Simulation summary

## monoclinic SbSeS (#8)
rev-vdW-DF2 results
volume of the unit cell: 329.4 Å³
number of formula units Z: 4

## orthorhombic manganese cobalt germanide Mn₃Co₃Ge₂ (#38)
r2SCAN+rVV10 results
remark: doubtful
volume of the conventional unit cell (Z = 2): 205.0 Å³

## tetragonal strontium copper cobalt nitride Sr₂Cu₃Co₂N₃ (#131)
r²SCAN results
conventional cell volume: 298.2 Å³
number of formula units Z: 2

## tetragonal intermetallic Fe₄CoPd₂Ni (#99)
PET-OMat-S (machine-learned potential) results
unit cell volume: 100.8 Å³
number of atoms in the cell: 8

## monoclinic hafnium zirconium silicide HfZrSi₂ (#11)
WC results
cell volume: 136.8 Å³
number of atoms in the cell: 8

## monoclinic strontium niobium oxide Sr₂Nb₂O₇ (#12)
GGA-PBEsol results
cell volume V: 386.2 Å³
number of formula units Z: 2
volume per atom: 17.55 Å³

## zinc-blende AlP (#216)
GGA-PBE results
conventional cell volume: 169.4 Å³
number of formula units Z: 4
volume per atom: 21.17 Å³

## Ba3NBi (P63/mmc)
optPBE-vdW results
unit cell volume: 345.4 Å³
number of formula units Z: 2